First-principles data

InSnF5 [C2/c] was studied in HSEsol, where its cell volume V (28 atoms) equals 477.1 Å³.

BaCaZn2Al2 [P-3m1] was studied in PET-OMAD-S (machine-learned potential), where its cell volume V equals 145.8 Å³ and its number of formula units Z equals 1.

In2GaN3 [Cmc21] was studied in r2SCAN meta-GGA, where its unit cell volume equals 336.5 Å³ and its number of atoms in the cell equals 24.

Within r2SCAN+rVV10, Sc2GeSe5 [R-3m] is found to have a unit cell volume (hexagonal axes, 24 atoms) of 613.0 Å³.